Compound & Symmetry & Case & Functional & Remark & Result \\
\hline
AuRuZr$_4$ & P4/mmm & - & RPA@r2SCAN & - & ΔE$_f$ -0.42 eV per atom \\
Ti$_3$InN$_2$ & P6$_3$/mmc & - & r²SCAN & - & DOS(E$_F$) 0.54 per eV per atom \\
I$_8$PuSn$_2$Tl & P2/m & - & r2SCAN+U & - & average Bader charge of Tl 0.60 e; average Bader charge of Pu 1.79 e; average Bader charge of Sn 1.02 e; average Bader charge of I -0.55 e \\
Ni$_3$PtCo$_2$ & Amm2 & neutral $\mathrm{V_{Ni}}$ (next to 4 Co, 6 Ni and 2 Pt), 36 atoms per supercell, pure elements as reference & PET-OMat-S (machine-learned potential) & - & formation energy E$_f$ 1.27 eV \\
SiB3 & Imma & Si vacancy, site 8h at 0 0.15 0.0 & r2SCAN with HSE06 band edges & further charges may be stable & number of unpaired electrons in the 0 charge state 0.00; number of unpaired electrons in the -1 charge state 1 \\
Pd$_3$NiLi$_4$O$_8$ & C2/m & - & HSE06 & - & computed energy band gap 1.53 eV \\
Zn$_8$Mg$_3$La$_3$ & Immm & - & r²SCAN & - & bulk resistivity times mean free path along the axis where the product is largest 34.1 ×10⁻¹⁶ Ω m² \\
MgTaIrZn & F-43m & - & HSE06 & - & conduction-band effective mass 0.47 m_0 \\